Computed values

According to r²SCAN, SnPb₃S₃Se (R3m, no. 160) has a conventional cell volume (hexagonal axes, 24 atoms) of 643.2 Å³.